First-principles data

* Fr2BaSrF6 [Fm-3m]: HISS unit cell volume (40 atoms) 961.6 Å³, volume per atom 24.04 Å³
* Cs4SrPu3O12 [Im-3m, #229]: r2SCAN meta-GGA volume of the unit cell (40 atoms) 690.8 Å³
* Ba3Sb2P4 [P2_1/c, #14]: r2SCAN meta-GGA unit-cell volume 552.2 Å³, number of atoms in the cell 18
* MgBePb2As4 [I-4, #82]: mBEEF volume of the unit cell (Z = 2) 415.4 Å³
* Zn2SmNd [Fm-3m, #225]: DFT (PBEsol) unit cell volume (Z = 4) 376.6 Å³
* In2Os2O7 [Fd-3m, #227]: DFT (PBEsol) (remark: doubtful) conventional cell volume 1031 Å³, number of formula units Z 8, volume per atom 11.71 Å³
* magnesiochromite (MgCr2O4): r2SCANh unit cell volume 575.1 Å³, number of atoms in the cell 56
* Pb2HfTiO6 [Amm2, #38]: DFT (PBE) cell volume 278.3 Å³, number of formula units Z 2
* Fe4Pt5Ni7 [Cmm2, #35]: DFT (PBEsol) unit cell volume (32 atoms) 393.7 Å³
* Ba4SSe3 [P4/mmm, #123]: DFT (PBEsol) unit cell volume 274.4 Å³, number of formula units Z 1
* famatinite-type In0.25Ga0.75P: r2SCAN meta-GGA unit cell volume (16 atoms) 344.1 Å³, volume per atom 21.50 Å³
* AuSbTe [C2/c, #15]: DFT (PBEsol) (remark: doubtful: two programs disagree under PBEsol) volume of the conventional unit cell 619.9 Å³, number of atoms in the cell 24, volume per atom 25.83 Å³
* Cs15Ca16CrI16Br32 [Fmm2]: r2SCAN0 unit cell volume (320 atoms) 12700 Å³
* RbLiGeF6 [P312, #149]: PET-MAD-S 1.6 (machine-learned potential) cell volume V 138.4 Å³, number of atoms in the cell 9
* Mg5Zr4 [I4/mmm, #139]: DFT (PBEsol) conventional cell volume (18 atoms) 399.4 Å³
* Co8Ni [I4/mmm, #139]: HSE06 hybrid DFT volume of the unit cell 204.9 Å³, number of formula units Z 2, volume per atom 11.38 Å³
* CsAsH [P-1, #2]: r2SCAN meta-GGA volume of the conventional unit cell 177.8 Å³, number of formula units Z 2
* WO3 [Pm-3m, #221]: DFT (PBEsol) unit cell volume (4 atoms) 55.23 Å³
* YNi2Sn [Pmma, #51]: r2SCAN meta-GGA conventional cell volume (8 atoms) 142.9 Å³, volume per atom 17.86 Å³
* SrPd2InSn [P4/nmm, #129]: r2SCAN meta-GGA unit cell volume 233.3 Å³, number of atoms in the cell 10
* Ru4RhAl5 [P4/mmm, #123]: r2SCAN meta-GGA conventional cell volume (Z = 1) 132.4 Å³
* Cu3Ga [Pm-3m, #221]: DFT (PBEsol) unit cell volume 48.06 Å³, number of formula units Z 1
* α-TiCl3 [R-3]: r2SCAN+rVV10 volume of the conventional unit cell (hexagonal axes, 24 atoms) 562.1 Å³
* LiBa2AgP2 [P-6m2, #187]: PBE0-1/3 unit cell volume (Z = 1) 153.7 Å³
* AlZrCN [R3m, #160]: r2SCAN+rVV10 volume of the unit cell (hexagonal axes, Z = 3) 131.2 Å³
* RbLiTl2Te2 [Pmc2_1, #26]: r2SCAN+rVV10 cell volume V 416.2 Å³, number of formula units Z 2, volume per atom 34.68 Å³
* SrCu2SiS4 [I-42m, #121]: DFT (PBEsol) unit cell volume 306.7 Å³, number of atoms in the cell 16
* FePtNi [P3m1, #156]: EAM (force field) conventional cell volume 36.40 Å³, number of atoms in the cell 3
* CsYTe3O8 [R-3, #148]: PBE+D3 volume of the unit cell (hexagonal axes) 1362 Å³, number of formula units Z 6
* cubic PbHfO3 [Pm-3m, #221]: r2SCAN meta-GGA cell volume V 69.86 Å³, number of atoms in the cell 5
* Zr8W [I4/mmm, #139]: PET-MAD-S 1.6 (machine-learned potential) unit-cell volume 402.4 Å³, number of atoms in the cell 18
* CdZn2S3 [P3m1, #156]: DFT (PBE) unit-cell volume (6 atoms) 132.4 Å³